DFT results

formula & space group & method & result \\
\hline
KCaSb & P4/nmm, tetragonal & the study of doping limits (r2SCAN+rVV10, against HSE06's band edges) & p-type doping limit above the VBM 0.69 eV; depth of the n-type pinning level below the bottom of the conduction band -0.25 eV \\
Rb$_2$VPN$_4$ & F$\bar{4}$3m, cubic & the study of doping limits (r2SCAN, against HSE06's band edges) & p-type doping limit above the VBM -0.24 eV \\